Crystal	Space group	Functional	Result
Al2Fe	Cmcm, no. 63	r²SCAN	Im ε_inter at ħω = 0.5 eV 13; Im ε_inter at ħω = 0.75 eV 13; Im ε_inter at ħω = 1 eV 20; Im ε_inter at ħω = 1.25 eV 22; Im ε_inter at ħω = 1.5 eV 20; Im ε_inter at ħω = 2 eV 19
Ti2Cr3Fe	R-3m	r²SCAN	Im ε_inter at ħω = 0.5 eV 43; Im ε_inter at ħω = 0.75 eV 43; Im ε_inter at ħω = 1 eV 44; Im ε_inter at ħω = 1.25 eV 40; Im ε_inter at ħω = 1.5 eV 43; Im ε_inter at ħω = 2 eV 36
Sn2Li3	P21/m, no. 11	r²SCAN	Im ε_inter at ħω = 0.5 eV 24; Im ε_inter at ħω = 0.75 eV 30; Im ε_inter at ħω = 1 eV 27; Im ε_inter at ħω = 1.25 eV 19; Im ε_inter at ħω = 1.5 eV 22; Im ε_inter at ħω = 2 eV 18
Ba2MgAg4Ge3	P-4m2	r²SCAN	Im ε_inter at ħω = 0.5 eV 61; Im ε_inter at ħω = 0.75 eV 40; Im ε_inter at ħω = 1 eV 25; Im ε_inter at ħω = 1.25 eV 18; Im ε_inter at ħω = 1.5 eV 19; Im ε_inter at ħω = 2 eV 12
La4Sb3N2	C2/m, no. 12	r2SCAN+rVV10	Im ε_inter at ħω = 3 eV 8.0; Im ε_inter at ħω = 5 eV 8.1
AuSrBaGe3	Fmmm, no. 69	r²SCAN	Im ε_inter at ħω = 3 eV 11; Im ε_inter at ħω = 5 eV 7.3
Al4Au4Mg5	I4/m, no. 87	r²SCAN	Im ε_inter at ħω = 0.5 eV 149; Im ε_inter at ħω = 0.75 eV 84; Im ε_inter at ħω = 1 eV 59; Im ε_inter at ħω = 1.25 eV 37; Im ε_inter at ħω = 1.5 eV 29; Im ε_inter at ħω = 2 eV 19
Rh3CaSi2	Imma, no. 74	r²SCAN	Im ε_inter at ħω = 0.5 eV 30; Im ε_inter at ħω = 0.75 eV 20; Im ε_inter at ħω = 1 eV 26; Im ε_inter at ħω = 1.25 eV 21; Im ε_inter at ħω = 1.5 eV 24; Im ε_inter at ħω = 2 eV 15
Sn4AuSb2	C2/m, no. 12	r2SCAN+rVV10	Im ε_inter at ħω = 3 eV 17; Im ε_inter at ħω = 5 eV 5.3
RhNiAc4Br2	P2/m, no. 10	r2SCAN+rVV10	Im ε_inter at ħω = 0.5 eV 16; Im ε_inter at ħω = 0.75 eV 24; Im ε_inter at ħω = 1 eV 21; Im ε_inter at ħω = 1.25 eV 15; Im ε_inter at ħω = 1.5 eV 11; Im ε_inter at ħω = 2 eV 6.9
CuIrZr	Cmcm, no. 63	r²SCAN	Im ε_inter at ħω = 3 eV 16; Im ε_inter at ħω = 5 eV 10
AgRh2Mg8	C2/m, no. 12	r²SCAN	Im ε_inter at ħω = 0.5 eV 67; Im ε_inter at ħω = 0.75 eV 57; Im ε_inter at ħω = 1 eV 32; Im ε_inter at ħω = 1.25 eV 25; Im ε_inter at ħω = 1.5 eV 20; Im ε_inter at ħω = 2 eV 17
PtScP	P-62m, no. 189	r²SCAN	Im ε_inter at ħω = 3 eV 13; Im ε_inter at ħω = 5 eV 8.9
Ir4YLa	F-43m, no. 216	r²SCAN	Im ε_inter at ħω = 0.5 eV 91; Im ε_inter at ħω = 0.75 eV 74; Im ε_inter at ħω = 1 eV 59; Im ε_inter at ħω = 1.25 eV 58; Im ε_inter at ħω = 1.5 eV 49; Im ε_inter at ħω = 2 eV 32
Sn3Pd4Ca2	Cmce, no. 64	r²SCAN	Im ε_inter at ħω = 3 eV 7.2; Im ε_inter at ħω = 5 eV 7.0
La4IrTe2S	P2/m	r2SCAN+rVV10	Im ε_inter at ħω = 0.5 eV 31; Im ε_inter at ħω = 0.75 eV 15; Im ε_inter at ħω = 1 eV 7.5; Im ε_inter at ħω = 1.25 eV 5.0; Im ε_inter at ħω = 1.5 eV 5.2; Im ε_inter at ħω = 2 eV 3.9
CoHf6P2	P-62m, no. 189	r²SCAN	Im ε_inter at ħω = 0.5 eV 56; Im ε_inter at ħω = 0.75 eV 37; Im ε_inter at ħω = 1 eV 25; Im ε_inter at ħω = 1.25 eV 26; Im ε_inter at ħω = 1.5 eV 29; Im ε_inter at ħω = 2 eV 23
Bi2Pd3Se2	I213, no. 199	r²SCAN	Im ε_inter at ħω = 3 eV 14; Im ε_inter at ħω = 5 eV 6.6
Ca3Mg9Pd2	Immm	r²SCAN	Im ε_inter at ħω = 0.5 eV 108; Im ε_inter at ħω = 0.75 eV 50; Im ε_inter at ħω = 1 eV 28; Im ε_inter at ħω = 1.25 eV 18; Im ε_inter at ħω = 1.5 eV 12; Im ε_inter at ħω = 2 eV 6.2
Pt2PdB	Imma, no. 74	r²SCAN	Im ε_inter at ħω = 3 eV 13; Im ε_inter at ħω = 5 eV 8.0
Zn2Pd9Mo	P4/mmm, no. 123	r²SCAN	Im ε_inter at ħω = 3 eV 17; Im ε_inter at ħω = 5 eV 5.7
Ag2Au4Ga	C2/m	r²SCAN	Im ε_inter at ħω = 0.5 eV 73; Im ε_inter at ħω = 0.75 eV 64; Im ε_inter at ħω = 1 eV 46; Im ε_inter at ħω = 1.25 eV 38; Im ε_inter at ħω = 1.5 eV 24; Im ε_inter at ħω = 2 eV 12
Sn2Au4Sr3	C2/m, no. 12	r²SCAN	Im ε_inter at ħω = 0.5 eV 49; Im ε_inter at ħω = 0.75 eV 34; Im ε_inter at ħω = 1 eV 25; Im ε_inter at ħω = 1.25 eV 19; Im ε_inter at ħω = 1.5 eV 19; Im ε_inter at ħω = 2 eV 15
RuNb2Si2	P4/mbm, no. 127	r²SCAN	Im ε_inter at ħω = 0.5 eV 24; Im ε_inter at ħω = 0.75 eV 44; Im ε_inter at ħω = 1 eV 29; Im ε_inter at ħω = 1.25 eV 23; Im ε_inter at ħω = 1.5 eV 23; Im ε_inter at ħω = 2 eV 25